First-principles data

Formula	Space group	expt.	Functional	Result
Nb3Ti	P4/mmm, #123	Ti0.25Nb0.75 (alloy, Im-3m): Sommerfeld coefficient 10.4 mJ/(mol K²) (low-temperature specific heat)	DFT (r2SCAN)	energy above hull 38 meV/atom; cohesive energy 5.96 eV/atom; states at Fermi level 1.31 per eV per atom; unenhanced Sommerfeld coefficient 12.36 mJ/(mol K²); density 7.62 g/cm³
Ga4La5Sc4	I4/m, #87	-	DFT (r2SCAN)	energy above hull 51 meV/atom; cohesive energy 4.08 eV/atom; states at Fermi level 0.80 per eV per atom; unenhanced Sommerfeld coefficient 24.4 mJ/(mol K²); density 5.30 g/cm³
B2CuO6Yb2	C2/m, #12	-	DFT (r2SCAN)	energy above hull 211 meV/atom; cohesive energy 6.05 eV/atom; states at Fermi level 1.06 per eV per atom; unenhanced Sommerfeld coefficient 27.4 mJ/(mol K²); density 7.42 g/cm³; formation energy with spin-orbit coupling -2.659 eV/atom
Ca3Ga9Zn2	Immm, #71	-	DFT (r2SCAN)	energy above hull 50 meV/atom; cohesive energy 2.88 eV/atom; states at Fermi level 0.31 per eV per atom; unenhanced Sommerfeld coefficient 10.2 mJ/(mol K²); density 5.47 g/cm³
La6Bi2TeSe3	C2/m	-	r²SCAN+rVV10	energy above hull 26 meV/atom; cohesive energy 5.29 eV/atom; states at Fermi level 0.44 per eV per atom; unenhanced Sommerfeld coefficient 12.4 mJ/(mol K²); density 7.06 g/cm³; formation energy with spin-orbit coupling -1.861 eV/atom
La2PPd8	Amm2, #38	-	DFT (r2SCAN)	energy above hull 0.0 meV/atom; cohesive energy 4.81 eV/atom; states at Fermi level 0.39 per eV per atom; unenhanced Sommerfeld coefficient 10.1 mJ/(mol K²); density 9.47 g/cm³
InRh2Si	Pmmn, #59	-	DFT (r2SCAN)	energy above hull 17 meV/atom; cohesive energy 5.17 eV/atom; states at Fermi level 0.30 per eV per atom; unenhanced Sommerfeld coefficient 2.80 mJ/(mol K²); density 8.81 g/cm³
AlPd5	Pnma, #62	-	DFT (r2SCAN)	energy above hull 0.0 meV/atom; cohesive energy 4.48 eV/atom; states at Fermi level 0.55 per eV per atom; unenhanced Sommerfeld coefficient 7.86 mJ/(mol K²); density 10.58 g/cm³